Simulation summary

At the r2SCAN+rVV10 level, CdC12N2H10Br2 in P-1, #2 shows a layer thickness d (between outermost atomic centres) of 4.60 angstrom, a bulk interlayer spacing of 5.65 angstrom and a d_min (interlayer, atom to atom) of 2.48 angstrom.